DFT results

crystal  symmetry  functional  result
Ga2Zn5Sr5  No. 12  DFT (r2SCAN)  ρλ product along the least favorable axis 22.6 ×10⁻¹⁶ Ω m²
ScHf3S6  C2/m  DFT (r2SCAN)  ρλ product along the least favorable axis 21.5 ×10⁻¹⁶ Ω m²
IrMg4Y  No. 51  DFT (r2SCAN)  ρλ product along the least favorable axis 34.1 ×10⁻¹⁶ Ω m²
Rh5ZrSc2B2  No. 127  DFT (r2SCAN)  ρλ product along the least favorable axis 123 ×10⁻¹⁶ Ω m²
Ba2GeSi2  No. 12  DFT (r2SCAN)  ρλ product along the least favorable axis 62.0 ×10⁻¹⁶ Ω m²
Zn5LiF12  No. 65  DFT (r2SCAN)  ρλ product along the least favorable axis 392 ×10⁻¹⁶ Ω m²; spin polarisation of the current -100 %
GaPtSc  No. 62  DFT (r2SCAN)  ρλ product along the least favorable axis 23.4 ×10⁻¹⁶ Ω m²
AgY2Ge3  No. 69  DFT (r2SCAN)  ρλ product along the least favorable axis 39.5 ×10⁻¹⁶ Ω m²